Computed values

Q: What does SevenNet-0 (machine-learned potential) give for HfVO₄ (#26)?
A: The cell volume V (12 atoms) is 225.8 Å³.

Q: What does r²SCAN+rVV10 give for sulvanite-type Cu3TaS4 (P-43m)?
A: The cell volume V is 161.6 Å³, the number of formula units Z is 1 and the volume per atom is 20.20 Å³.

Q: What does r²SCAN+D3(BJ) give for Ca₂LaN₂ (#12)?
A: The cell volume V is 218.5 Å³, the number of atoms in the cell is 10 and the volume per atom is 21.85 Å³.

Q: What does PBE give for Na2IrSi3 (P63/mmc)?
A: The cell volume V (Z = 2) is 193.8 Å³ and the volume per atom is 16.15 Å³.

Q: What does r2SCAN give for Zr2Ti (I4/mmm)?
A: The cell volume V is 126.3 Å³ and the number of atoms in the cell is 6.

Task: estimate the PBE result for NbWSi₄ (#12).
Answer: cell volume V 170.5 Å³ and number of formula units Z 2

Q: What does HSE06 give for Nb₂Pd (#140)?
A: The cell volume V is 207.0 Å³ and the number of atoms in the cell is 12.

Q: What does PET-MAD-S 1.6 (machine-learned potential) give for In2WO6 (P42/mnm)?
A: The cell volume V is 221.3 Å³ and the number of atoms in the cell is 18.

Q: What does r2SCAN give for RbScCr₂O₈ (#12)?
A: The cell volume V (Z = 2) is 409.9 Å³.

Task: estimate the PBEsol result for Cd2BiBr (P3m1).
Answer: cell volume V (Z = 1) 140.4 Å³

Q: What does r²SCAN+SOC give for LiAgTe (#187)?
A: The cell volume V is 78.31 Å³ and the number of atoms in the cell is 3.

Task: estimate the PBEsol result for Fe₂Pd₃Ni₃ (#6).
Answer: cell volume V 98.61 Å³, number of formula units Z 1 and volume per atom 12.33 Å³

Task: estimate the PET-OMat-S+D3(BJ) (machine-learned potential) result for InGaSb2 (P3m1).
Answer: cell volume V (4 atoms) 127.8 Å³ and volume per atom 31.96 Å³

Q: What does r2SCAN give for LaS₂ (#62)?
A: The cell volume V (24 atoms) is 559.7 Å³.

Task: estimate the rev-vdW-DF2 result for Mo₂S₃Se (#31).
Answer: cell volume V 226.4 Å³ and number of formula units Z 2

Task: estimate the PBE result for HgSi₂S₅ (#81).
Answer: cell volume V 770.1 Å³ and number of atoms in the cell 16

Q: What does OFR2 give for ScRhCuZn (#216)?
A: The cell volume V is 233.0 Å³ and the number of atoms in the cell is 16.

Task: estimate the r2SCAN result for LaPt3As (P4/nmm).
Answer: cell volume V 193.3 Å³, number of formula units Z 2 and volume per atom 19.33 Å³

Q: What does PBE+D3(BJ) give for In₂GaAs₃ (#44)?
A: The cell volume V is 318.9 Å³ and the number of atoms in the cell is 12.

Task: estimate the r2SCAN result for PaPt2In (Fm-3m).
Answer: cell volume V 320.8 Å³ and number of formula units Z 4

Task: estimate the PET-MAD-S 1.6 (machine-learned potential) result for Al6N3As2P (Cm).
Answer: cell volume V 366.9 Å³, number of atoms in the cell 24 and volume per atom 15.29 Å³

Task: estimate the PBE result for L12 PdPt₃.
Answer: cell volume V (4 atoms) 62.11 Å³

Task: estimate the PET-OMat-S (machine-learned potential) result for ZnCdSSe (#24).
Answer: cell volume V 395.6 Å³ and number of formula units Z 4

Q: What does r²SCAN+U give for SrNiOsO6 (P312)?
A: The cell volume V is 122.3 Å³, the number of formula units Z is 1 and the volume per atom is 13.59 Å³.